First-principles data

Task: estimate the r2SCAN result for hexagonal CaZnGe (P-6m2).
Answer: total magnetic moment 0.00 μB per formula unit

Task: estimate the r2SCAN result for tetragonal Li2AgMnO3 (P4_2/mnm) (remark: another spin order may be lower).
Answer: net moment per formula unit 3.60 μB

Task: estimate the r2SCAN result for Hf2Os2Ir4B (P4/mmm).
Answer: magnetic moment per formula unit 0.00 μB

Q: What does r2SCAN+rVV10 give for trigonal Sc2TiSnO6 (P-3c1)?
A: The net magnetisation is 0.00 μB per formula unit.